Computed values

Q: What does SevenNet-l3i5 (machine-learned potential) give for Mn6RuPtC2 in P4/mmm?
A: The cell volume V (Z = 1) is 117.7 Å³.

Q: What does r2SCAN+U give for KFeO(CO3) in P21/c?
A: The cell volume V (28 atoms) is 360.6 Å³.

Q: What does r2SCAN+D4 give for wurtzite LiBr?
A: The cell volume V (Z = 2) is 98.84 Å³.

Q: What does DFT (PBE) give for orthorhombic SmCoO3?
A: The cell volume V is 217.6 Å³ and the number of formula units Z is 4.